r²SCAN + spin-orbit coupling predicts that electrons in CaP in P-62m (remark: The undoped crystal's own electrons and holes change the coefficient by 10 μV/K or more up to 10¹⁸ per cm³ at 600 K and up to 10¹⁹ at 900 K, and the second set's often at heavier doping and lower temperature too. Those values hang on the gap, and on giving electrons and holes the same relaxation time. r2SCAN usually makes a gap too narrow. HSE06 gives these bands a gap of 0.97 eV) has a Seebeck coefficient at 300 K (doping 1e+18 per cm³) of -485 μV/K, a Seebeck coefficient at 300 K (doping 1e+19 per cm³) of -291 μV/K, a Seebeck coefficient at 300 K (doping 1e+20 per cm³) of -130 μV/K and a Seebeck coefficient at 300 K (doping 1e+21 per cm³) of -54 μV/K.
r²SCAN+rVV10 gives K2SnSe3 in No. 2 an energy of formation of -1.05 eV/atom.
r²SCAN predicts that Nb2Co2AlBi in No. 122 (at 600 K) has a lattice thermal conductivity within one 100 nm grain (a) of 4.3 W/(m K), a lattice thermal conductivity within one 100 nm grain (b) of 4.3 W/(m K) and a lattice thermal conductivity within one 100 nm grain (c) of 2.9 W/(m K).
r²SCAN+U+rVV10 gives Rb3Cd2MnBr9 in No. 164 a mean electron mass of 0.24 m_e.